Simulation summary

LiNa$_{5}$Sn$_{2}$ in I$\bar{4}$2d
functional: r²SCAN
conventional cell volume: 830.4 Å³
number of formula units Z: 4
volume per atom: 25.95 Å³

Al$_{3}$NiPt$_{2}$ in P$\bar{3}$m1
functional: r²SCAN
conventional cell volume: 81.72 Å³
number of atoms in the cell: 6
volume per atom: 13.62 Å³

RuCuAl4 in I422
functional: GGA-PBEsol
conventional cell volume: 180.4 Å³
number of formula units Z: 2

orthorhombic GeNi in Pnma
functional: GGA-PBEsol
conventional cell volume: 104.8 Å³
number of formula units Z: 4

NiCu5Al6 in P-3m1
functional: r²SCAN
conventional cell volume (12 atoms): 152.2 Å³

O$_{6}$Sc$_{2}$W in P321
functional: r²SCAN
conventional cell volume: 315.4 Å³
number of formula units Z: 3
volume per atom: 11.68 Å³

orthorhombic ZnSnN2 in Pna21
functional: r²SCAN+D3(BJ)
conventional cell volume (Z = 4): 213.9 Å³
volume per atom: 13.37 Å³

face-centered cubic Co
functional: PBE+D2
conventional cell volume (4 atoms): 41.76 Å³
volume per atom: 10.44 Å³

WFe2Ni in I4/mmm
functional: PET-OMat-S (machine-learned potential)
conventional cell volume: 97.39 Å³
number of formula units Z: 2

Ba$_{2}$S$_{5}$Zn$_{3}$ in Cmmm
functional: GGA-PBEsol
conventional cell volume: 486.0 Å³
number of formula units Z: 2

AuNiPdSn$_{2}$ in P3m1
functional: r²SCAN
conventional cell volume: 91.72 Å³
number of atoms in the cell: 5

K7Ag5Sb4O16 in P2
functional: r²SCAN
conventional cell volume: 494.3 Å³
number of atoms in the cell: 32

As$_{2}$TaZr in P$\bar{6}$m2
functional: MS-PBEl
conventional cell volume: 152.0 Å³
number of formula units Z: 2
volume per atom: 19.00 Å³

AuLa$_{2}$Si in Pmmm
functional: GGA-PBEsol
conventional cell volume (Z = 1): 99.27 Å³

Cs2RuF6 in Fm-3m
functional: GGA-PBEsol
conventional cell volume: 722.3 Å³
number of formula units Z: 4

Al$_{3}$I$_{13}$Na$_{4}$ in P$\bar{4}$3m
functional: GGA-PBE
conventional cell volume: 1946 Å³
number of atoms in the cell: 20

Cu$_{3}$Si in Pm$\bar{3}$m
functional: vdW-DF-C09
conventional cell volume (Z = 1): 46.68 Å³

HgS$_{4}$Zn$_{3}$ in Cm
functional: GGA-PBEsol
conventional cell volume: 330.6 Å³
number of atoms in the cell: 16

CsI$_{3}$Tl$_{2}$ in P$\bar{3}$m1
functional: TM
conventional cell volume (6 atoms): 278.6 Å³

AgBaBiSr in F$\bar{4}$3m
functional: PET-OMAD-S (machine-learned potential)
conventional cell volume: 535.5 Å³
number of formula units Z: 4

Ge$_{2}$RaTe$_{5}$ in Fd$\bar{3}$m
functional: r²SCAN+rVV10
conventional cell volume (Z = 16): 4945 Å³
volume per atom: 38.63 Å³

GeRu in Pm$\bar{3}$m
functional: PET-OMAD-S (machine-learned potential)
conventional cell volume: 26.91 Å³
number of formula units Z: 1
volume per atom: 13.46 Å³

Ge5SSe3Te in R3m
functional: PET-OMat-S (machine-learned potential)
conventional cell volume (hexagonal axes): 726.8 Å³
number of formula units Z: 3
volume per atom: 24.23 Å³

ScHfN in P-6m2
functional: GGA-PBEsol
conventional cell volume: 90.36 Å³
number of atoms in the cell: 6
volume per atom: 15.06 Å³

NW in P6$_{3}$mc
functional: r²SCAN
conventional cell volume (4 atoms): 46.71 Å³
volume per atom: 11.68 Å³

AuC$_{2}$Rb in P4$_{2}$/mmc
functional: MS2
conventional cell volume: 217.4 Å³
number of atoms in the cell: 8

Tl4CdF6 in R-3
functional: HSEsol
conventional cell volume (hexagonal axes): 695.6 Å³
number of formula units Z: 3

BiTiO3 in R-3c
functional: SCAN+rVV10
conventional cell volume (hexagonal axes): 360.0 Å³
number of atoms in the cell: 30

Au$_{2}$Nb in P6/mmm
functional: HSE
conventional cell volume: 51.18 Å³
number of formula units Z: 1

CrHf$_{2}$Mn$_{3}$ in R$\bar{3}$m
functional: GGA-PBEsol
conventional cell volume (hexagonal axes): 249.7 Å³
number of formula units Z: 3

AsGa$_{3}$P$_{2}$ in Pmn2$_{1}$
functional: GFN1-xTB (tight binding)
conventional cell volume (12 atoms): 275.7 Å³

orthorhombic perovskite LaO$_{3}$V
functional: HSE
conventional cell volume: 240.8 Å³
number of atoms in the cell: 20